Crystal	Space group	Case	Functional	Single-grain lattice thermal conductivity κl (a axis, 100 nm grain) [W/m-K]	Lattice thermal conductivity along the b axis within a single 100 nm grain [W/m-K]	c-axis lattice thermal conductivity of a single 100 nm grain [W/m-K]
Mg14CdZnO16	P4/mmm	at 300 K	DFT-r2SCAN	6.9	6.9	8.7
iridarsenite (iridium diarsenide)	-	T/K = 300	DFT-r2SCAN	12	14	13